Calculated properties

orthorhombic SiSe2 [Ibam, #72], F dopant on a Se site by r²SCAN+rVV10 with HSE06 band edges → transition level above valence band (+1/0) 1.14 eV, transition level below conduction band (+1/0) 1.48 eV, transition level above valence band (0/-1) 1.81 eV, transition level below conduction band (0/-1) 0.81 eV
cubic La2O3, O vacancy by DD-RSH-CAM → transition level above valence band (+2/+1) 3.93 eV, transition level below conduction band (+2/+1) 2.29 eV, transition level above valence band (+1/0) 5.06 eV, transition level below conduction band (+1/0) 1.15 eV, transition level above valence band (0/-1) 5.46 eV, transition level below conduction band (0/-1) 0.76 eV